[PET-OMat-S (machine-learned potential)] Fe4MnPd3 (P4/mmm): conventional cell volume (Z = 1) = 102.0 Å³
[MACE-MPA-0 (machine-learned potential)] NiRh4Al5 (P4/m): conventional cell volume (Z = 1) = 132.7 Å³
[r²SCANh] ZnI2Cl (C2): conventional cell volume = 609.4 Å³, number of formula units Z = 4, volume per atom = 38.09 Å³
[r²SCAN] BaCdPt2O6 (Amm2): conventional cell volume = 251.8 Å³, number of formula units Z = 2
[r²SCAN] ZrTiNb2N4 (Pmmm): conventional cell volume = 86.13 Å³, number of formula units Z = 1
[PET-OMat-S (machine-learned potential)] LiCaN (P42/mmc): conventional cell volume = 93.20 Å³, number of formula units Z = 2
[HSE06] Ti2WP2 (P4/mbm): conventional cell volume (10 atoms) = 138.6 Å³
[PBEsol] EuSiN2 (P3m1): conventional cell volume (4 atoms) = 53.84 Å³
[MACE-MPA-0 (machine-learned potential)] hafnium titanate (HfTiO4) (Cm): conventional cell volume (12 atoms) = 157.0 Å³
[r²SCAN] NbVSe8 (P422): conventional cell volume = 223.2 Å³, number of atoms in the cell = 10
[r²SCAN] Ca2Rh6B3 (P-6m2): conventional cell volume = 151.4 Å³, number of atoms in the cell = 11
[N12] SrMnF6 (R-3m): conventional cell volume (hexagonal axes, 24 atoms) = 295.4 Å³
[r²SCAN] GdZrCu4Si4 (P4/mmm): conventional cell volume = 149.8 Å³, number of atoms in the cell = 10
[PBEsol] LuScRh2Te2 (P-4m2): conventional cell volume (6 atoms) = 125.1 Å³
[r²SCAN] RuIr3O8 (Immm): conventional cell volume = 253.7 Å³, number of atoms in the cell = 24
[PBEsol] Zr2HfCN2 (I4/mmm): conventional cell volume = 143.5 Å³, number of atoms in the cell = 12